Computed values

At the hybrid DFT (HSE06) level, KZnSb (112̄0) [P6₃/mmc] (9.0 Å thick film) shows a mean NN distance of 2.831 Å, a distance between the top and bottom atomic planes of the slab of 7.290 Å and a shortest interatomic distance of 2.485 Å.
According to DFT (r2SCAN), BiMgTi(PO4)3 [R3c] has a n(Bi 6s) per atom summed over filled states of 1.8, a normalized first moment of the occupied Bi 6s projected density of states about the VBM of -7.44 eV, a n(Bi 6p) per atom summed over filled states of 1.2, a normalized first moment of the occupied Bi 6p projected density of states about the VBM of -4.84 eV, a n(Ti 3d) per atom summed over filled states of 1.9 and a normalized first moment of the occupied Ti 3d projected density of states about the VBM of -4.42 eV.
According to DFT (r2SCAN), MnCo₂ [I4/mmm] has a Mn 3d contribution to N(E_F) in states per eV per Mn atom of 0.17 and a Co 3d contribution to N(E_F) in states per eV per Co atom of 0.32.
According to DFT (r2SCAN), CuZnMo2O8 [P1] has a 11 component of the elastic stiffness tensor in Voigt notation of 128 GPa, a 12 component of the elastic stiffness tensor in Voigt notation of 71.9 GPa, a 13 component of the elastic stiffness tensor in Voigt notation of 55.6 GPa, a 22 component of the elastic stiffness tensor in Voigt notation of 97.3 GPa, a 23 component of the elastic stiffness tensor in Voigt notation of 46.2 GPa and a 33 component of the elastic stiffness tensor in Voigt notation of 90.4 GPa.